DFT results

| Formula | Symmetry | Case | Theory | Remark | Result |
|---|---|---|---|---|---|
| Sm<sub>0.7</sub>Si<sub>0.3</sub>O<sub>1.65</sub> on a 4H-SiC substrate | - | - | dielectric-dependent PBE0 | a learned potential made the glass; 4f levels left out | calculated insulator gap 6.104 eV |
| 2H-WS<sub>2</sub> | - | C at an interstitial site | r²SCAN+rVV10 with HSE06 band edges | - | zero phonon line (electron capture at charge 0) 0.95 eV; relaxation energy (electron capture at charge 0) 0.50 eV; mean phonon energy (electron capture at charge 0) 24 meV; lower bound on the Huang Rhys factor (electron capture at charge 0) 21.2; classical barrier to nonradiative capture (electron capture at charge 0) 0.10 eV; emission peak if radiative (electron capture at charge 0) 0.45 eV |
| IrNbS<sub>4</sub> | #31 | - | r²SCAN + spin-orbit coupling | The undoped crystal's own electrons and holes change the coefficient by 10 μV/K or more up to 10¹⁸ per cm³ at 300 K, up to 10²⁰ at 600 K and up to 10²⁰ at 900 K, and the second set's often at heavier doping and lower temperature too. Those values, of which some even have their sign reversed, hang on the gap, and on giving electrons and holes the same relaxation time. r2SCAN usually makes a gap too narrow. HSE06 gives these bands a gap of 0.85 eV | undoped conductivity over relaxation time (a, 300 K) 0.0082 ×10¹⁸ per Ω m s; undoped conductivity over relaxation time (a, 600 K) 0.72 ×10¹⁸ per Ω m s; undoped conductivity over relaxation time (a, 900 K) 3.9 ×10¹⁸ per Ω m s; undoped conductivity over relaxation time (b, 300 K) 0.0028 ×10¹⁸ per Ω m s; undoped conductivity over relaxation time (b, 600 K) 0.17 ×10¹⁸ per Ω m s; undoped conductivity over relaxation time (b, 900 K) 0.62 ×10¹⁸ per Ω m s |
| InAl4Sb5 | Imm2 | - | r²SCAN+rVV10 and r²SCAN | - | elastic constant (C44) 38.5 GPa; elastic constant (C55) 38.4 GPa; elastic constant (C66) 20.6 GPa |
| Na4ZrMo4O16 | I41/a | - | r2SCAN | - | bulk modulus 54 GPa |
| non-crystalline Ta<sub>0.83</sub>Hf<sub>0.11</sub>Ti<sub>0.06</sub>O<sub>2.415</sub> | - | - | r²SCAN+rVV10 | a learned potential made the glass | density 7.46 g/cm³ |
| CrGaLa<sub>3</sub>S<sub>7</sub> | #173 | - | r2SCAN | - | quadrupole coupling size (Ga) 5.50 MHz; highest NQR line (Ga) 2.75 MHz; field gradient Vzz (Cr) 0.86 ×10²¹ V/m²; field gradient's asymmetry (Cr) 0.00; quadrupole coupling size (Cr) 3.12 MHz; highest NQR line (Cr) 1.56 MHz |
| WBaF<sub>7</sub> | #11 | - | HSE06 | - | sizes of the largest moments within atomic spheres (W) 0.46 μB |
| AgLa<sub>4</sub>O<sub>7</sub> | #12 | - | r2SCAN | - | calculated band gap 0.00 eV |
| MnFe<sub>5</sub>GeGa | #38 | - | PBEsol | - | net magnetic moment 1.42 μB/atom |
| BeAc<sub>2</sub>O<sub>4</sub>(101) | #14 | - | r2SCAN | - | surface energy 0.86 J/m2 |
| MgInGaSe4 | I-4 | - | HSE06 | - | calculated least direct gap 2.52 eV; calculated band gap with spin-orbit coupling 2.38 eV; calculated least direct gap with spin-orbit coupling 2.38 eV |